When a Cu vacancy defect (VCu) in AlHg₂CuTe₄ (space group Pmn2₁, #31) (under the most favorable growth conditions for the defect) is calculated with r2SCAN+rVV10 with HSE06 band edges, the formation energy for EF in the middle of the band gap is -0.06 eV.

We ran r2SCAN with HSE06 band edges on substitutional Ca on the Si site (CaSi) in α-Si₃N₄ (6c site at fractional coordinates (0.08, 0.51, 0), growth optimized for forming this defect) and found that its formation energy for EF in the middle of the band gap is 4.14 eV.

When substitutional Sb on the Se site (SbSe) in Mo₂RuSe₄ (space group P1̄, #2) (2i, frac. coords. 0.12 0.28 0.88, growth conditions minimizing the defect's E_form) is calculated with r2SCAN with HSE06 band edges, the formation energy for EF in the middle of the band gap is 0.91 eV.

When a Mg vacancy defect (VMg) in BiMgSr₂Sb (space group Cmc2₁, #36) (under the most favorable growth conditions for the defect) is calculated with r2SCAN+rVV10 with HSE06 band edges (remark: further charges may be stable), the formation energy for EF in the middle of the band gap is 1.00 eV.

When Mo on Mg's site in MgMoO4·H2O (space group P-1) (in the growth that favours it most) is calculated with r2SCAN with HSE06 band edges, the formation energy for EF in the middle of the band gap is 1.16 eV.

When substitutional Br on the Te site (BrTe) in InGeTe₃ (space group R3̄, #148) (under the most favorable growth conditions for the defect) is calculated with r2SCAN+rVV10 with HSE06 band edges, the formation energy for EF in the middle of the band gap is 0.36 eV.

We ran r2SCAN with HSE06 band edges on a Rh antisite on the Sr site (RhSr) in RhSr₂SbO₆ (space group P2₁/c, #14) (under the most favorable growth conditions for the defect) and found that its formation energy for EF in the middle of the band gap is 2.97 eV.

When a Nb antisite on the Pd site (NbPd) in Pd₃Nb₂Se₈ (space group Pbam, #55) (4g site at (0.14, 0.28, 0), under growth conditions most favorable to the defect) is calculated with r2SCAN with HSE06 band edges, the formation energy for EF in the middle of the band gap is 0.67 eV.

We ran r2SCAN+rVV10 with HSE06 band edges on interstitial H in alpha-BeCl2 (space group Ibam) (in the growth that favours it most) (remark: further charges may be stable) and found that its formation energy for EF in the middle of the band gap is 2.86 eV.

When substitutional C on the O site (CO) in Nb₃TiO₆ (space group R3̄, #148) (18f site at (0.03, 0.21, 0.67), most favorable growth conditions for the defect) is calculated with r2SCAN with HSE06 band edges, the formation energy for EF in the middle of the band gap is 2.61 eV.

We ran r2SCAN+rVV10 with HSE06 band edges on a C vacancy defect (VC) in C₄H₇ClN₂Na₂O₄S (space group Imma, #74) (8h site at (0, 0.18, 0.28), in equilibrium with the host's decomposition products) and found that its formation energy for EF in the middle of the band gap is 2.50 eV.

We ran r2SCAN+rVV10 with HSE06 band edges on Tb on Te's site in Te2SO7 (space group Pmn21) (in the growth that favours it most) and found that its formation energy for EF in the middle of the band gap is 0.57 eV.

We ran r2SCAN+rVV10 with HSE06 band edges on substitutional N on the Te site (NTe) in ZnMg₂Te₃ (space group Cc, #9) (Wyckoff site 4a, (x, y, z) = (0.38, 0.24, 0.62), atomic chemical potentials minimizing the defect formation energy) (remark: further charges may be stable) and found that its formation energy for EF in the middle of the band gap is 1.37 eV.

When a H interstitial defect (Hᵢ) in CoAsS (space group Pmn2₁, #31) (under the most favorable growth conditions for the defect) is calculated with r2SCAN with HSE06 band edges, the formation energy for EF in the middle of the band gap is 2.01 eV.

When a N vacancy defect (VN) in Y₄N₂S₃ (space group Pnnm, #58) (under the most favorable growth conditions for the defect) is calculated with r2SCAN with HSE06 band edges (remark: further charges may be stable), the formation energy for EF in the middle of the band gap is -0.80 eV.

We ran r2SCAN+rVV10 with HSE06 band edges on substitutional Br on the Se site (BrSe) in In₄Se₃ (space group Pnnm, #58) (4g site at (0.34, 0.42, 0), under growth conditions most favorable to the defect) and found that its formation energy for EF in the middle of the band gap is 0.09 eV.

We ran r2SCAN with HSE06 band edges on substitutional Si on the Ga site (SiGa) in Ga₂InN₃ (space group Cmc2₁, #36) (chemical potentials set by the host's decomposition products) (remark: further charges may be stable) and found that its formation energy for EF in the middle of the band gap is -0.73 eV.

When Sb on S's site in La3SbS6 (space group Cmc21) (site 8b at 0.16 0.24 0.78, in the growth that favours it most) is calculated with r2SCAN+rVV10 with HSE06 band edges (remark: further charges may be stable), the formation energy for EF in the middle of the band gap is 1.83 eV.

We ran r2SCAN+rVV10 with HSE06 band edges on Zr on La's site in LaInGeS4 (space group P21) (in the growth that favours it most) and found that its formation energy for EF in the middle of the band gap is 0.96 eV.

We ran r2SCAN+rVV10 with HSE06 band edges on substitutional Sm on the Bi site (SmBi) in ScBiS₃ (space group P2₁/m, #11) (under the most favorable growth conditions for the defect) and found that its formation energy for EF in the middle of the band gap is 0.31 eV.

We ran r2SCAN with HSE06 band edges on substitutional N on the O site (NO) in In₄Sc₂O₉ (space group P3̄c1, #165) (12g site at (0.04, 0.36, 0.92), under growth conditions most favorable to the defect) (remark: further charges may be stable) and found that its formation energy for EF in the middle of the band gap is 3.05 eV.

We ran r2SCAN with HSE06 band edges on substitutional Nd on the Sc site (NdSc) in Sc₄SeS₅ (space group C2/m, #12) (4i, frac. coords. 0.18 0 0.12, growth conditions minimizing the defect's E_form) (remark: further charges may be stable) and found that its formation energy for EF in the middle of the band gap is 0.60 eV.

We ran r2SCAN with HSE06 band edges on Li on Ca's site in Ca2VO4Cl (space group Pbcm) (site 4d at 0.36 0.53 0.25, in the growth that favours it most) (remark: further charges may be stable) and found that its formation energy for EF in the middle of the band gap is 0.91 eV.

We ran r2SCAN+rVV10 with HSE06 band edges on an In vacancy defect (VIn) in InS (space group R3m, #160) (Wyckoff site 3a, (x, y, z) = (0, 0, 0), atomic chemical potentials minimizing the defect formation energy) (remark: further charges may be stable) and found that its formation energy for EF in the middle of the band gap is 2.31 eV.